Compound, Space group, Functional, ΔE_hull [meV/atom], Crystal binding energy relative to isolated atoms [eV per atom], Fermi-level density of states [per eV per atom], Bare Sommerfeld coefficient [mJ/(mol K²)], ρ_calc [g/cm^3], Formation enthalpy with spin-orbit coupling [eV per atom]
SnAlPd4, Pnma, DFT-r2SCAN, 29, 4.52, 0.33, 4.68, 9.98, -0.643